First-principles data

| crystal | space group | system | functional | remark | result |
|---|---|---|---|---|---|
| HIMnO | No. 26 | - | PBEsol+DMFT | - | largest screened d-shell local moment in the paramagnetic phase 4.884 μ_B; largest unscreened (instantaneous) d-shell local moment 4.895 μ_B |
| LiPtTi$_{4}$ | No. 123 | - | PBEsol+DMFT | - | largest screened d-shell local moment in the paramagnetic phase 0.103 μ_B; largest unscreened (instantaneous) d-shell local moment 1.714 μ_B; quasiparticle mass enhancement factor m*/m$_{b}$ 1.159 |
| C15b MgNi$_{4}$Y | - | - | PBEsol+DMFT | - | largest screened d-shell local moment in the paramagnetic phase 0.100 μ_B; largest unscreened (instantaneous) d-shell local moment 0.993 μ_B; quasiparticle mass enhancement factor m*/m$_{b}$ 1.527 |
| MoPdCo2Ge2 | P4mm | - | PBEsol+DMFT | - | largest screened d-shell local moment in the paramagnetic phase 0.261 μ_B; largest unscreened (instantaneous) d-shell local moment 1.808 μ_B; quasiparticle mass enhancement factor m*/m$_{b}$ 1.392 |
| VCrPt2 | P4/mmm | 3 + 3 superlattice | PBEsol+DMFT | - | largest screened d-shell local moment in the paramagnetic phase 2.134 μ_B; largest unscreened (instantaneous) d-shell local moment 2.867 μ_B |
| Ni$_{3}$Ta | - | slab model of the (0001) surface, approx. thickness 13 Å, Co instead of the outermost Ni | PBEsol+DMFT | - | largest screened d-shell local moment in the paramagnetic phase 0.363 μ_B; largest unscreened (instantaneous) d-shell local moment 1.466 μ_B; quasiparticle mass enhancement factor m*/m$_{b}$ 1.551 |
| Hf2Fe7 | C2/m | - | PBEsol+DMFT | - | largest screened d-shell local moment in the paramagnetic phase 1.522 μ_B; largest unscreened (instantaneous) d-shell local moment 2.252 μ_B; quasiparticle mass enhancement factor m*/m$_{b}$ 2.949 |
| BaCu3O4 | Cmmm | +2.25% uniaxial strain along [001], other dimensions held | PBEsol+DMFT | - | largest screened d-shell local moment in the paramagnetic phase 0.444 μ_B; largest unscreened (instantaneous) d-shell local moment 0.906 μ_B; quasiparticle mass enhancement factor m*/m$_{b}$ 3.007 |
| FeNbS$_{5}$ | No. 11 | - | PBEsol+DMFT | doubtful: the cell's symmetry or starting geometry may have kept it from a lower structure | largest screened d-shell local moment in the paramagnetic phase 0.776 μ_B; largest unscreened (instantaneous) d-shell local moment 1.850 μ_B; quasiparticle mass enhancement factor m*/m$_{b}$ 1.756 |
| L21 AlCo$_{2}$Fe | - | Co-site Zn (ZnCo), 1 out of 16 | PBEsol+DMFT | - | largest screened d-shell local moment in the paramagnetic phase 2.544 μ_B; largest unscreened (instantaneous) d-shell local moment 2.758 μ_B |
| Co$_{6}$Fe$_{5}$Ga | No. 65 | shear strain of +2.25% between the [001] and [010] directions | PBEsol+DMFT | - | largest screened d-shell local moment in the paramagnetic phase 2.438 μ_B; largest unscreened (instantaneous) d-shell local moment 2.689 μ_B |
| MoSbF6 | R-3 | - | PBEsol+DMFT | - | largest screened d-shell local moment in the paramagnetic phase 2.884 μ_B; largest unscreened (instantaneous) d-shell local moment 2.975 μ_B |
| Ir$_{2}$Ni | No. 164 | uniaxial strain ε = -1% along [11$\bar{2}$0] | PBEsol+DMFT | - | largest screened d-shell local moment in the paramagnetic phase 0.154 μ_B; largest unscreened (instantaneous) d-shell local moment 1.044 μ_B; quasiparticle mass enhancement factor m*/m$_{b}$ 1.278 |
| F$_{4}$MnZn | No. 30 | - | PBEsol+DMFT | not the ground state | largest screened d-shell local moment in the paramagnetic phase 4.922 μ_B; largest unscreened (instantaneous) d-shell local moment 4.929 μ_B |
| Al$_{5}$NiRh$_{6}$ | No. 65 | - | PBEsol+DMFT | - | largest screened d-shell local moment in the paramagnetic phase 0.690 μ_B; largest unscreened (instantaneous) d-shell local moment 1.131 μ_B |
| Zr2FeIn | P4/mmm | (110) surface, 4.4 Å film | PBEsol+DMFT | - | largest screened d-shell local moment in the paramagnetic phase 0.249 μ_B; largest unscreened (instantaneous) d-shell local moment 1.778 μ_B; quasiparticle mass enhancement factor m*/m$_{b}$ 1.142 |